{"formula": "Nb1 Pd3 Ta1", "sg": "Cmcm", "xc": "DFT (PBEsol)", "volume of the unit cell [Å³]": 310.9, "number of atoms in the cell": 20}
{"formula": "Pt1 Rh5", "sg": "Cmmm", "xc": "DFT (r2SCAN)", "volume of the unit cell [Å³]": 167.8, "number of formula units Z": 2}
{"formula": "Pt2 S3 Sn1", "sg": "P3̄m1", "xc": "DFT (r2SCAN)", "volume of the unit cell (Z = 2) [Å³]": 234.4}
{"formula": "La3Rh2In3", "sg": "P-62m", "xc": "DFT (r2SCAN)", "volume of the unit cell (8 atoms) [Å³]": 205.4}
{"formula": "CoNi2Si6", "sg": "I4/mmm", "xc": "DFT (r2SCAN)", "volume of the unit cell (18 atoms) [Å³]": 228.7, "volume per atom [Å³]": 12.71}
{"formula": "Hf4CuSi4", "sg": "C2/m", "xc": "DFT (r2SCAN)", "volume of the unit cell [Å³]": 585.7, "number of atoms in the cell": 36}
{"formula": "C3 Ta1 V5", "sg": "C2/m", "xc": "DFT (r2SCAN)", "volume of the unit cell [Å³]": 416.9, "number of atoms in the cell": 36}
{"formula": "Ir3 Pt1", "sg": "Pm3̄m", "xc": "DFT (r2SCAN)", "volume of the unit cell (Z = 1) [Å³]": 57.83, "volume per atom [Å³]": 14.46}
{"formula": "Be1 Cd1 S2 Se1 Zn1", "sg": "P2₁", "xc": "DFT (r2SCAN)", "volume of the unit cell (12 atoms) [Å³]": 242.3, "volume per atom [Å³]": 20.19}
{"formula": "Cs₂WO₄ (cesium tungstate)", "sg": "C2/m", "xc": "DFT (r2SCAN)", "volume of the unit cell (28 atoms) [Å³]": 654.9}
{"formula": "chalcopyrite CdSiAs2", "sg": "I-42d", "xc": "AM05", "volume of the unit cell [Å³]": 386.5, "number of formula units Z": 4}
{"formula": "Au5Sn", "sg": "R32", "xc": "DFT (PBE)", "volume of the unit cell (hexagonal axes, 18 atoms) [Å³]": 340.4, "volume per atom [Å³]": 18.91}
{"formula": "Co2As2TeSe", "sg": "P21", "xc": "r2SCAN+rVV10", "volume of the unit cell [Å³]": 200.0, "number of atoms in the cell": 12, "volume per atom [Å³]": 16.67}
{"formula": "NiCrF6", "sg": "R-3", "xc": "r2SCAN+U+rVV10", "volume of the unit cell (hexagonal axes, 24 atoms) [Å³]": 269.8}
{"formula": "Cd4Zn2STe5", "sg": "P3m1", "xc": "DFT (r2SCAN)", "volume of the unit cell [Å³]": 376.7, "number of formula units Z": 1}
{"formula": "nickeline (NiAs)", "sg": "P63/mmc", "xc": "DFT (r2SCAN)", "volume of the unit cell (Z = 2) [Å³]": 56.29}
{"formula": "ordered PbZr₀.₅Ti₀.₅O₃", "sg": "P4/mmm", "xc": "SevenNet-l3i5 (machine-learned potential)", "volume of the unit cell [Å³]": 137.0, "number of atoms in the cell": 10}
{"formula": "1T-titanium ditelluride", "sg": "P3̄m1", "xc": "r2SCAN+rVV10", "volume of the unit cell (3 atoms) [Å³]": 81.96}
{"formula": "Nb2 S5", "sg": "Cmmm", "xc": "DFT (PBE)", "volume of the unit cell [Å³]": 347.8, "number of formula units Z": 2}
{"formula": "B1 Bi25 O40", "sg": "P23", "xc": "DFT (r2SCAN)", "volume of the unit cell [Å³]": 1055, "number of atoms in the cell": 66}
{"formula": "shandite-type Ni₃Sn₂S₂", "sg": "R3̄m", "xc": "DFT (PBE)", "volume of the unit cell (hexagonal axes, Z = 3) [Å³]": 353.3}
{"formula": "C6H6O6U", "sg": "Pnnm", "xc": "r2SCAN+rVV10", "volume of the unit cell [Å³]": 848.2, "number of atoms in the cell": 76, "volume per atom [Å³]": 11.16}
{"formula": "As2 F1 Sr3", "sg": "C2/c", "xc": "r2SCAN+rVV10", "volume of the unit cell [Å³]": 1329, "number of atoms in the cell": 48, "volume per atom [Å³]": 27.68}
{"formula": "diamond-cubic germanium", "xc": "RPBE", "volume of the unit cell (8 atoms) [Å³]": 198.6, "volume per atom [Å³]": 24.83}